compound & symmetry & system & method & remark & result \\
\hline
Ca$_{2}$Bi$_{2}$Se$_{5}$ & P$\bar{3}$m1 & Er incorporated on the Ca sublattice & r2SCAN+rVV10 with HSE06 band edges & 4f levels left out & charge-state transition level (+/0) referenced to the VBM 1.44 eV; charge-state transition level (+/0) under the CBM 0.01 eV \\
Ba$_{2}$NdSbO$_{6}$ & R$\bar{3}$ & K incorporated on the Ba sublattice & DD-RSH-CAM & 4f levels left out & charge-state transition level (+/0) referenced to the VBM 1.52 eV; charge-state transition level (+/0) under the CBM 5.62 eV; charge-state transition level (0/-) referenced to the VBM 1.55 eV; charge-state transition level (0/-) under the CBM 5.59 eV \\
Nb2P4O15 & P21 & Mo on Nb's site, site 2a at 0.22 0.98 0.9 & HSE06 & - & charge-state transition level (+/0) referenced to the VBM 2.46 eV; charge-state transition level (+/0) under the CBM 2.88 eV \\
LiTlNd$_{2}$Mo$_{4}$O$_{16}$ & C2/c & Mo monovacancy, Wyckoff site 8f, x = 0.01, y = 0.25, z = 0.65 & HSE06 & 4f levels left out & charge-state transition level (-/2-) referenced to the VBM 1.79 eV; charge-state transition level (-/2-) under the CBM 2.02 eV; charge-state transition level (2-/3-) referenced to the VBM 2.06 eV; charge-state transition level (2-/3-) under the CBM 1.75 eV \\
HfS2 & R-3m & Hf vacancy & HSE06 & - & charge-state transition level (0/2-) referenced to the VBM 1.41 eV; charge-state transition level (0/2-) under the CBM 0.41 eV \\
YSc$_{3}$O$_{6}$ & P2$_{1}$/m & Cl incorporated on the O sublattice, Wyckoff 2e, x = 0.12, y = 0.25, z = 0.96 & HSE06 & - & charge-state transition level (+/0) referenced to the VBM 4.23 eV; charge-state transition level (+/0) under the CBM 0.04 eV \\
rutile SnO2 & P42/mnm & Ta on Sn's site next to a vacancy of Sn & HSE06 & Ta_Sn–v_Sn(+2) can rearrange into a lower defect; the host may rearrange around Ta_Sn–v_Sn(+2); a lower state of Ta_Sn–v_Sn(+2) may be missing; Ta_Sn–v_Sn(+1) can rearrange into a lower defect; the host may rearrange around Ta_Sn–v_Sn(+1); Ta_Sn–v_Sn can rearrange into a lower defect & charge-state transition level (2+/+) referenced to the VBM 1.30 eV; charge-state transition level (2+/+) under the CBM 1.54 eV \\
orthorhombic Sb$_{2}$Se$_{3}$ & Pnma & B incorporated on the Sb sublattice, on the 4c site with fractional coordinates (0.03, 0.25, 0.17) & r2SCAN+rVV10 with HSE06 band edges & further charges may be stable & charge-state transition level (0/2-) referenced to the VBM 1.19 eV; charge-state transition level (0/2-) under the CBM 0.22 eV \\
YScO$_{2}$Se & P2$_{1}$/m & N incorporated on the O sublattice, Wyckoff 2e, x = 0.97, y = 0.25, z = 0.1 & r2SCAN with HSE06 band edges & further charges may be stable & charge-state transition level (+/-) referenced to the VBM 0.43 eV; charge-state transition level (+/-) under the CBM 2.82 eV \\
α-Al$_{2}$O$_{3}$ & - & Zr–Ti defect pair (Zr$_\text{Al}$–Ti$_\text{Al}$) & HSE06 & - & charge-state transition level (2+/+) referenced to the VBM 3.59 eV; charge-state transition level (2+/+) under the CBM 4.51 eV; charge-state transition level (+/0) referenced to the VBM 5.04 eV; charge-state transition level (+/0) under the CBM 3.06 eV; charge-state transition level (0/-) referenced to the VBM 6.40 eV; charge-state transition level (0/-) under the CBM 1.71 eV \\
baddeleyite-type HfO$_{2}$ & - & F–Sn defect pair (F$_\text{i}$–Sn$_\text{Hf}$) & PBE0 & Sn_Hf–F_i can rearrange into a lower defect & charge-state transition level (0/-) referenced to the VBM 1.57 eV; charge-state transition level (-/3-) referenced to the VBM 4.90 eV \\
non-crystalline Ga$_{40}$O$_{60}$ & - & Sb incorporated on the Ga site, site-averaged & r2SCAN & the same calculation in HSE06 failed its lab check; a learned potential made the glass & charge-state transition level (2+/+) referenced to the VBM 2.07 eV; charge-state transition level (+/0) referenced to the VBM 1.42 eV; charge-state transition level (0/-) referenced to the VBM 3.69 eV; charge-state transition level (2+/0) referenced to the VBM 1.74 eV \\